Ba2ZnSn (space group Fm-3m)
functional: DFT-r2SCAN
L* value: 84
redness (a*): -7
b* coordinate in CIELAB colour space: -2
C* value in CIELAB color space: 7

Y2ZrGa9 (space group P4/mmm)
functional: DFT-r2SCAN
ε2 at 0.5 eV excluding the intraband (Drude) term: 120
ε2 at 0.75 eV excluding the intraband (Drude) term: 42
ε2 at 1 eV excluding the intraband (Drude) term: 24
ε2 at 1.25 eV excluding the intraband (Drude) term: 22
ε2 at 1.5 eV excluding the intraband (Drude) term: 29
ε2 at 2 eV excluding the intraband (Drude) term: 30

ordered Ba0.25Sr0.25Ca0.5 (space group #216)
functional: DFT-r2SCAN
shear modulus μ: 8.7 GPa
modulus of elasticity: 21.4 GPa
Poisson's ratio ν: 0.23
density ρ: 2.51 g/cm3
B: 13.3 GPa
universal elastic anisotropy index: 2.4

Rb5Pu2F12 (space group #12)
functional: DFT-r2SCAN
total magnetic moment per atom: 0.47 Bohr magnetons per atom

LaGdCu2O2Te2 (space group #99)
functional: DFT-HSE06
calculated band gap Eg: 2.13 eV

Hf3Te2 (001) on top of rhombohedral Al2O3 (11-23)
functional: r2SCAN+rVV10
shortest distance across the interface: 2.76 Å
interfacial dipole: -0.960 eV

LuRh2 (111) on top of Cu (111), coincidence cell 2
functional: r2SCAN+rVV10
separation work: 3.42 J/m2
shortest distance across the interface: 2.40 Å
contact potential difference (CPD): 0.302 eV

TlAsF6 (space group #148)
functional: DFT-r2SCAN
heat capacity per unit mass at constant volume and 298 K: 0.405 kJ/(kg K)

TlBi3F10 (space group #225)
functional: DFT-r2SCAN
E_form: -2.52 eV per atom

HfSn2O6 (space group #148), at 2 GPa
functional: r2SCAN+D3(BJ)
volume: 12.9 Å³ per atom

Cu4Hg2SnGeSe8 (space group Amm2)
functional: DFT-PBEsol
density ρ: 6.518 g/cm3
mean nearest-neighbour distance: 2.438 Å
a: 8.199 Å
unit-cell edge length b: 8.192 Å
lattice constant c: 11.22 Å
Se-site bond length averaged over the 4 nearest neighbours: 2.489 Å

CaGe2As2 (space group #166), (01-18) surface
functional: r2SCAN+rVV10
WF: 3.95 eV

La3Cu4P4 (space group #71), neutral oxygen in an interstitial position, 33-atom cell
functional: DFT-r2SCAN
N(E) within ~0.4 eV of EF: 0.315 states/eV per atom

NbNi15Sn4 (space group #123)
functional: DFT-r2SCAN
minimum niobium–nickel bond distance d_min: 2.54 Å
closest Ni–Ni contact distance: 2.54 Å
minimum nickel–tin bond distance d_min: 2.59 Å

ordered SiTe0.5S0.5 (space group #1)
functional: r2SCAN+rVV10
E_form: -0.24 eV per atom

Fm-3m Ag(110) on Pm-3n Mo3Si(110)
functional: r2SCAN+rVV10
separation work: 3.34 J/m2
shortest distance across the interface: 2.71 Å
contact potential difference (CPD): 0.39 eV

Ge2ON2 (space group #36)
functional: DFT-r2SCAN
remark: signs depend on the cell's orientation
optical-phonon contribution to the Pockels tensor element r23: -1.09 pm/V
optical-phonon contribution to the Pockels tensor element r33: 0.02 pm/V
optical-phonon contribution to the Pockels tensor element r13: -0.02 pm/V
optical-phonon contribution to the Pockels tensor element r51: 0.01 pm/V
optical-phonon contribution to the Pockels tensor element r42: -0.19 pm/V

Cs2HgPuCl6 (space group #59)
functional: r2SCAN+rVV10
zz component of the Cs electric-field-gradient tensor in its principal axis system: 4.21 ×10²¹ V/m²
quadrupole asymmetry parameter for cesium: 0.51
abs(CQ) for Cs: 0.349 MHz
highest NQR transition frequency for Cs: 0.073 MHz

ErSi deposited on Si (110), with Zn segregation
functional: DFT-r2SCAN
interfacial energy: 0.94 J/m2

LaZrIr2Al (space group I-4m2)
functional: DFT-r2SCAN
number of 5d electrons per lanthanum atom in filled states: 2.1
La 5d-band center vs. EF (occupied states): -2.73 eV
number of 4f electrons per lanthanum atom in filled states: 0.2
La 4f-band center vs. EF (occupied states): -2.20 eV
number of 4d electrons per zirconium atom in filled states: 3.0
Zr 4d-band center vs. EF (occupied states): -2.81 eV

Ra2PBr (space group #166)
functional: r2SCAN+rVV10
energy separation ΔE to the next valence band: 0.00 eV

AuIn2Ga2 (space group #127)
functional: DFT-r2SCAN
hyperbolic window width: 0.00 eV
average interband ε₂ between 800 and 2500 nm: 67

Ni2(SO4)3 (space group #15)
functional: r2SCAN+U
minimum sulfur–oxygen bond distance d_min: 1.46 Å
minimum nickel–oxygen bond distance d_min: 2.00 Å

C4Br4S3 (space group #2)
functional: r2SCAN+D3(BJ)
remark: without LO-TO splitting
highest Γ-point phonon frequency: 1410 cm^-1